Calculations on CoAuCuIn (P42/mmc) with r²SCAN (remark: not the ground state; doubtful) yield a volume of the unit cell (Z = 2) of 117.8 Å³. With PET-OMat-S (machine-learned potential), we obtain for B2 nickel monoaluminide a volume of the unit cell of 24.03 Å³ and a number of formula units Z of 1. Calculations on SrGaBO4 (Pnma) with MACE-MPA-0 (machine-learned potential) yield a volume of the unit cell of 337.5 Å³ and a number of formula units Z of 4. Calculations on YAl3Te4 (I422) with GGA-PBE yield a volume of the unit cell (16 atoms) of 429.6 Å³. Calculations on strontium vanadium tin sulfide (Sr₂VSnS₆) (#164) with PET-OMat-S (machine-learned potential) yield a volume of the unit cell (Z = 1) of 242.2 Å³. With r2SCAN+rVV10, we obtain for Rb₇TlGe₇SiTe₁₂ (#146) a volume of the unit cell (hexagonal axes, 84 atoms) of 3042 Å³. With r²SCAN, we obtain for manganese iron boride (Mn₂Fe₂B) (#57) a volume of the unit cell of 222.4 Å³ and a number of formula units Z of 4. With vdW-DF-C09, we obtain for the V-Al compound V₃Al (#223) (remark: doubtful) a volume of the unit cell (8 atoms) of 109.2 Å³. With MACE-MPA-0 (machine-learned potential), we obtain for VRuCu2 (P4/mmm) a volume of the unit cell (Z = 1) of 51.37 Å³. With GGA-PBEsol, we obtain for Ag₃SeH (#221) a volume of the unit cell of 74.65 Å³, a number of formula units Z of 1 and a volume per atom of 14.93 Å³. Calculations on Ti₄AlC₂O (#38) with GGA-PBEsol yield a volume of the unit cell (16 atoms) of 186.1 Å³ and a volume per atom of 11.63 Å³. With r²SCAN, we obtain for calcium zirconium oxide (#140) a volume of the unit cell of 264.4 Å³ and a number of formula units Z of 4. Calculations on the Ag-Al compound AgAl₃ (#221) with r²SCAN yield a volume of the unit cell of 65.96 Å³ and a number of formula units Z of 1. Calculations on caesium bismuthide (#225) with r2SCAN+rVV10 yield a volume of the unit cell of 783.2 Å³ and a number of formula units Z of 4. Calculations on sodium lithium niobium oxide (NaLiNb₂O₆) (#146) with PET-OMAD-S+D3(BJ) (machine-learned potential) yield a volume of the unit cell (hexagonal axes, 30 atoms) of 345.5 Å³. Calculations on Ge₂TaSe₄ (#194) with r2SCAN+rVV10 yield a volume of the unit cell (14 atoms) of 313.9 Å³. Calculations on Cs₅AgO₂Te (#123) with TPSS yield a volume of the unit cell of 361.7 Å³ and a number of atoms in the cell of 9. With MACE-MPA-0 (machine-learned potential), we obtain for zirconium tantalum carbide (ZrTa₂C) (#65) a volume of the unit cell (Z = 2) of 130.5 Å³. With r²SCAN, we obtain for B5C2 (C2/m) a volume of the unit cell of 192.1 Å³ and a number of atoms in the cell of 28. Calculations on Cu3BiS4 (I-42m) with GGA-PBEsol yield a volume of the unit cell of 315.3 Å³ and a number of atoms in the cell of 16. Calculations on Hf₂ZrS₅Te (#1) with rev-vdW-DF2 yield a volume of the unit cell of 215.8 Å³ and a number of atoms in the cell of 9. Calculations on cesium sodium iron oxide (CsNaFe₂O₄) (#28) with r²SCAN yield a volume of the unit cell of 271.5 Å³ and a number of atoms in the cell of 16. Calculations on Li₅Mn₄Ga₅CrTe₁₅ (#8) with r²SCAN yield a volume of the unit cell of 1819 Å³ and a number of formula units Z of 2. With r²SCAN, we obtain for indium tungsten oxide (InWO₄) (#2) a volume of the unit cell of 348.5 Å³ and a number of formula units Z of 4. Calculations on Mg2Si (Fm-3m) with PET-OMat-S (machine-learned potential) yield a volume of the unit cell (12 atoms) of 258.1 Å³. Calculations on aluminum zirconium telluride (AlZrTe) (#139) with r2SCAN+rVV10 yield a volume of the unit cell (Z = 4) of 263.8 Å³. Calculations on InAl₄P₂N₃ (#160) with r2SCAN+D3(BJ)-ATM yield a volume of the unit cell (hexagonal axes, 30 atoms) of 448.0 Å³. With MACE-MPA-0 (machine-learned potential), we obtain for cobalt aluminum silicide (Co₂AlSi₂) (#164) a volume of the unit cell of 62.06 Å³ and a number of formula units Z of 1. With LDA, we obtain for CSi3 (P3m1) a volume of the unit cell (Z = 1) of 56.59 Å³ and a volume per atom of 14.15 Å³. With TPSS, we obtain for tin germanide (SnGe) (#186) a volume of the unit cell (4 atoms) of 114.3 Å³ and a volume per atom of 28.57 Å³. Calculations on the Np-Pt-Zn compound NpPt₂Zn₄ (#136) with r²SCAN yield a volume of the unit cell of 239.1 Å³ and a number of formula units Z of 2. With r²SCAN, we obtain for nickel zirconium oxide (NiZrO₃) (#148) a volume of the unit cell (hexagonal axes) of 340.8 Å³ and a number of atoms in the cell of 30.